{"compound": "Ba2Pt4SnSb3", "space_group": "P-4m2", "method": "DFT-r2SCAN", "electronic density of states at the Fermi level N(E_F) [per eV per atom]": 0.47}
{"compound": "MnZn6", "space_group": "Fm-3m", "method": "DFT-r2SCAN", "electronic density of states at the Fermi level N(E_F) [per eV per atom]": 0.19}
{"compound": "Mg3Ni2Sn2", "space_group": "R-3m", "method": "DFT-r2SCAN", "electronic density of states at the Fermi level N(E_F) [per eV per atom]": 0.34}
{"compound": "Mg2Ag3Zn", "space_group": "Cmmm", "method": "DFT-r2SCAN", "electronic density of states at the Fermi level N(E_F) [per eV per atom]": 0.24}
{"compound": "Sc5ZrZn3", "space_group": "P6_3/mcm", "method": "DFT-r2SCAN", "electronic density of states at the Fermi level N(E_F) [per eV per atom]": 0.65}
{"compound": "BaCuMnTe3", "space_group": "Cmcm", "method": "r2SCAN+rVV10", "electronic density of states at the Fermi level N(E_F) [per eV per atom]": 0.49}
{"compound": "HfAuZn2", "space_group": "Cmcm", "method": "DFT-r2SCAN", "electronic density of states at the Fermi level N(E_F) [per eV per atom]": 0.39}
{"compound": "Ca3Ir", "space_group": "Pnma", "method": "DFT-r2SCAN", "electronic density of states at the Fermi level N(E_F) [per eV per atom]": 0.43}
{"compound": "MgIr2Si2", "space_group": "P4/nmm", "method": "DFT-r2SCAN", "electronic density of states at the Fermi level N(E_F) [per eV per atom]": 0.26}
{"compound": "NaEuTl2", "space_group": "Fm-3m", "method": "DFT-r2SCAN", "electronic density of states at the Fermi level N(E_F) [per eV per atom]": 0.56}
{"compound": "NiAuAl2", "space_group": "P4/mmm", "method": "DFT-r2SCAN", "electronic density of states at the Fermi level N(E_F) [per eV per atom]": 0.23}
{"compound": "YMoGe", "space_group": "Pnma", "method": "DFT-r2SCAN", "electronic density of states at the Fermi level N(E_F) [per eV per atom]": 0.44}